{"compound": "GdMgCuAs2", "space_group": "P3m1", "system": "155Gd nuclear gamma resonance (NGR) spectrum", "method": "DFT-r2SCAN", "isomer shift against a source in SmPd3 (Gd) [mm/s]": 0.58, "quadrupole coupling (Gd) [mm/s]": 0.40, "field gradient Vzz (Gd) [×10²¹ V/m²]": 0.91, "field gradient's asymmetry (Gd)": 0.09}
{"compound": "Gd2UO6", "space_group": "Immm", "system": "155Gd Mössbauer spectrum", "method": "DFT-r2SCAN", "isomer shift against a source in SmPd3 (Gd) [mm/s]": 0.57, "quadrupole coupling (Gd) [mm/s]": 1.17, "field gradient Vzz (Gd) [×10²¹ V/m²]": 2.67, "field gradient's asymmetry (Gd)": 0.41}